cubic TaNb3C4 (space group Pm-3m)
functional: GGA-PBE
conventional cell volume: 90.00 Å³
number of formula units Z: 1
volume per atom: 11.25 Å³

Hf2TiVTe8 (space group C2/m)
functional: r2SCAN+D3(BJ)
conventional cell volume (Z = 2): 681.4 Å³

tetragonal SbSO (space group I4/mmm)
functional: HISS
conventional cell volume: 205.1 Å³
number of atoms in the cell: 12
volume per atom: 17.09 Å³

trigonal copper aluminium ditelluride (CuAlTe2) (space group P3m1)
functional: LDA+U
conventional cell volume (Z = 1): 107.6 Å³
volume per atom: 26.89 Å³

tetragonal VPd6Ga (space group P4/mmm)
functional: r²SCAN
conventional cell volume (Z = 1): 116.7 Å³

cubic Eu(BH4)3 (space group Fm-3c)
functional: r²SCAN
conventional cell volume (128 atoms): 1413 Å³

MoReS4 (space group Cm)
functional: PBE+D3(BJ)
conventional cell volume: 204.6 Å³
number of formula units Z: 2
volume per atom: 17.05 Å³

monoclinic Ti2CoNiSi2 (space group P21/m)
functional: MACE-MPA-0 (machine-learned potential)
conventional cell volume: 158.3 Å³
number of atoms in the cell: 12

monoclinic KRbAuBr3I (space group Pm)
functional: optB88-vdW
conventional cell volume (Z = 1): 257.7 Å³

hexagonal platinum monosilicide (PtSi) (space group P63/mmc)
functional: GGA-PBE
conventional cell volume (Z = 2): 64.56 Å³

orthorhombic B6NP5 (space group Pmm2)
functional: LDA
conventional cell volume: 124.1 Å³
number of atoms in the cell: 12

B6O (space group R-3m)
functional: r2SCAN+rVV10
conventional cell volume (hexagonal axes, Z = 6): 306.2 Å³
volume per atom: 7.290 Å³